First-principles data

crystal	space group	system	method	remark	result
NbAu3	P4/mmm	-	PET-MAD-S 1.6 (machine-learned potential)	-	lowest Γ-point phonon frequency excluding acoustic modes (imaginary reported as negative) 50.25 cm⁻¹
monoclinic Si2H2Cl4	No. 14	at a pressure of 4 GPa	rVV10	-	lowest Γ-point phonon frequency excluding acoustic modes (imaginary reported as negative) 56.53 cm⁻¹
MgZnAl	Imma	-	GGA-PBEsol	-	lowest Γ-point phonon frequency excluding acoustic modes (imaginary reported as negative) 75.23 cm⁻¹; electron-phonon coupling constant λ 0.510; conduction-electron mean free path at 300 K 10.16 nm
rhombohedral YCaSeS	No. 160	-	HSE06	-	lowest Γ-point phonon frequency excluding acoustic modes (imaginary reported as negative) 155.4 cm⁻¹
rhombohedral Ag2AuNi	No. 160	-	HSE06	-	lowest Γ-point phonon frequency excluding acoustic modes (imaginary reported as negative) 38.22 cm⁻¹
Rh2CdSn3	Fmmm	-	PET-MAD-S 1.6 (machine-learned potential)	-	lowest Γ-point phonon frequency excluding acoustic modes (imaginary reported as negative) -65.88 cm⁻¹
KLaO2	P63/mmc	-	r2SCAN+D4	-	lowest Γ-point phonon frequency excluding acoustic modes (imaginary reported as negative) 37.33 cm⁻¹; average high-frequency dielectric constant 3.473; direction-averaged n(0) 1.863; birefringence (n_e − n_o) -0.194
rhombohedral Lu6MoO12	R-3	-	GGA-PBEsol	-	lowest Γ-point phonon frequency excluding acoustic modes (imaginary reported as negative) 77.88 cm⁻¹; average high-frequency dielectric constant 5.246; direction-averaged n(0) 2.290; birefringence (n_e − n_o) -0.047
trigonal GaSiO3	No. 162	shear strain of +1.5% between the [0001] and [11-20] directions	r2SCAN+D4	-	lowest Γ-point phonon frequency excluding acoustic modes (imaginary reported as negative) 190.2 cm⁻¹; average high-frequency dielectric constant 3.294; direction-averaged n(0) 1.815
orthorhombic CuPtMo2	No. 25	-	GGA-PBEsol	-	lowest Γ-point phonon frequency excluding acoustic modes (imaginary reported as negative) 91.40 cm⁻¹; electron-phonon coupling constant λ 0.380; conduction-electron mean free path at 300 K 6.379 nm
orthorhombic Al4IrTi	No. 65	-	SevenNet-l3i5 (machine-learned potential)	-	lowest Γ-point phonon frequency excluding acoustic modes (imaginary reported as negative) 73.46 cm⁻¹
TiS	I41md	-	GFN1-xTB (tight binding)	-	lowest Γ-point phonon frequency excluding acoustic modes (imaginary reported as negative) 114.4 cm⁻¹
orthorhombic Ca3SeC3	No. 65	ε = +1.5% along [010], all other strain components zero	GGA-PBEsol	-	lowest Γ-point phonon frequency excluding acoustic modes (imaginary reported as negative) 49.02 cm⁻¹
rhombohedral CuBa2O2F	No. 166	-	vdW-DF-cx	-	lowest Γ-point phonon frequency excluding acoustic modes (imaginary reported as negative) 45.67 cm⁻¹
tetragonal GaMn4C	No. 97	-	HSE06	not the ground state; doubtful	lowest Γ-point phonon frequency excluding acoustic modes (imaginary reported as negative) -141.8 cm⁻¹
monoclinic Ge7C	No. 8	-	r²SCAN	-	lowest Γ-point phonon frequency excluding acoustic modes (imaginary reported as negative) 70.06 cm⁻¹
Ca2Au2PSb	P3m1	at 4 GPa	WC	-	lowest Γ-point phonon frequency excluding acoustic modes (imaginary reported as negative) 63.29 cm⁻¹
trigonal SnPb2SSe2	No. 164	(10-10) plane strained biaxially by +1%	PET-MAD-S 1.6 (machine-learned potential)	-	lowest Γ-point phonon frequency excluding acoustic modes (imaginary reported as negative) 24.21 cm⁻¹
Sc3C2	P-3m1	at 5 GPa	GGA-PBEsol	-	lowest Γ-point phonon frequency excluding acoustic modes (imaginary reported as negative) 140.9 cm⁻¹
B19 RhMo	-	shear strain of +1.5% between the [100] and [001] directions	r²SCAN	-	lowest Γ-point phonon frequency excluding acoustic modes (imaginary reported as negative) 89.99 cm⁻¹
orthorhombic AuKO2	No. 63	(001) plane strained biaxially by +0.75%	r²SCAN	-	lowest Γ-point phonon frequency excluding acoustic modes (imaginary reported as negative) 84.72 cm⁻¹; average high-frequency dielectric constant 3.451; direction-averaged n(0) 1.858
rhombohedral Al3B2NAs4	No. 160	-	MACE-MPA-0 (machine-learned potential)	-	lowest Γ-point phonon frequency excluding acoustic modes (imaginary reported as negative) 47.85 cm⁻¹
tetragonal ZnCuBa2O4	No. 123	-	GGA-PBEsol	-	lowest Γ-point phonon frequency excluding acoustic modes (imaginary reported as negative) 70.86 cm⁻¹
tetragonal Ni2PdFe2Mn	No. 123	-	GGA-PBEsol	-	lowest Γ-point phonon frequency excluding acoustic modes (imaginary reported as negative) 98.30 cm⁻¹
Heusler FeCo2Si	-	-	AM05	-	lowest Γ-point phonon frequency excluding acoustic modes (imaginary reported as negative) 222.3 cm⁻¹
ZnY2F8	C2/m	-	GGA-PBEsol	-	lowest Γ-point phonon frequency excluding acoustic modes (imaginary reported as negative) 101.3 cm⁻¹
tetragonal Ni4Mn3Co	No. 123	+1.6% [110] uniaxial strain	GGA-PBEsol	not the ground state	lowest Γ-point phonon frequency excluding acoustic modes (imaginary reported as negative) 92.31 cm⁻¹
tetragonal Cr3V2	No. 139	(110) plane strained biaxially by +1%	r²SCAN	-	lowest Γ-point phonon frequency excluding acoustic modes (imaginary reported as negative) 123.5 cm⁻¹
cubic ZnNaSb	No. 216	-	MACE-MPA-0 (machine-learned potential)	-	lowest Γ-point phonon frequency excluding acoustic modes (imaginary reported as negative) 114.3 cm⁻¹
orthorhombic InLiSSe	No. 24	ε = +3% along [100], all other strain components zero	r²SCAN	-	lowest Γ-point phonon frequency excluding acoustic modes (imaginary reported as negative) 78.83 cm⁻¹; average high-frequency dielectric constant 4.941; direction-averaged n(0) 2.223
tetragonal ScGaSrS4	No. 125	-	HSE06	-	lowest Γ-point phonon frequency excluding acoustic modes (imaginary reported as negative) 46.22 cm⁻¹
trigonal Au2Cu2Mo	No. 164	-	HSE06	-	lowest Γ-point phonon frequency excluding acoustic modes (imaginary reported as negative) 30.49 cm⁻¹